Simulation summary

Sn2SSe (R-3m) by GGA-PBE -> unit cell volume (hexagonal axes, 12 atoms) 315.7 Å³
Mo4Se3 (R-3m) by r²SCAN+rVV10 -> volume of the conventional unit cell (hexagonal axes) 365.0 Å³, number of atoms in the cell 21
Au2Ag2In (P3m1) by GGA-PBEsol -> volume of the unit cell (Z = 2) 178.6 Å³
SrCaSi (Pnma) by r²SCAN -> cell volume (12 atoms) 363.5 Å³
KNaZn2P2 (P4mm) by r²SCAN+D3(BJ) -> unit cell volume 122.3 Å³, number of formula units Z 1, volume per atom 20.38 Å³
GaBAs2 (P3m1) by PET-OMat-S (machine-learned potential) -> cell volume (Z = 2) 148.8 Å³, volume per atom 18.60 Å³
Cu2ZnSnS2TeSe (Cm) by MACE-MPA-0 (machine-learned potential) -> volume of the conventional unit cell 374.2 Å³, number of formula units Z 2
Mg5Ta4O15 (P1) by r²SCAN -> conventional cell volume (24 atoms) 266.4 Å³
MnAu3Al (Cmcm) by r²SCAN -> unit cell volume (20 atoms) 328.4 Å³
KTlF4 (I41/a) by GGA-PBE -> unit cell volume (Z = 4) 419.3 Å³, volume per atom 17.47 Å³
BaZnCO3F2 (P63/m) by GGA-PBEsol -> volume of the unit cell 197.3 Å³, number of atoms in the cell 16
LiSr4Rh3H12 (Im-3m) by r²SCAN -> unit cell volume 437.2 Å³, number of formula units Z 2
YCr2O6 (P-31m) by GGA-PBEsol -> cell volume V (Z = 1) 99.78 Å³, volume per atom 11.09 Å³
Ga5P3Se3 (Pmm2) by GGA-PBEsol -> unit cell volume 242.1 Å³, number of formula units Z 1
C16H6F4N2O2 (P21/c) by HSE06+D3(BJ) -> unit-cell volume (Z = 2) 627.6 Å³
Nb3Ni (Cmmm) by r²SCAN -> conventional cell volume 128.5 Å³, number of formula units Z 2
Y2NiAl4Si2 (I4/mmm) by r²SCAN -> volume of the conventional unit cell (18 atoms) 322.2 Å³
distrontium silicate (I4/mmm) by rigid-ion Morse (force field) -> cell volume (Z = 2) 174.8 Å³
half-Heusler MnPtSn (F-43m) by PET-OMat (a learned potential that was trained on PBE), at its own relaxed structure and not DFT's -> conventional cell volume 239.5 Å³, number of formula units Z 4, volume per atom 19.96 Å³
Cd2Mg2SSe3 (P3m1) by DFT-LDA -> unit cell volume 202.7 Å³, number of formula units Z 1
Cd2Zn3S3Se2 (R3m) by GGA-PBEsol -> unit cell volume (hexagonal axes, 30 atoms) 676.8 Å³
Sr2Zn2HgAl (P-6m2) by PET-MAD-S 1.6 (machine-learned potential) -> unit cell volume (6 atoms) 158.2 Å³
MnFeCo2Ni6 (P21/m) by SevenNet-l3i5 (machine-learned potential) -> cell volume V 217.7 Å³, number of formula units Z 2
Ba5PbNb2S10 (Fmm2) by r²SCAN -> unit cell volume (Z = 4) 1997 Å³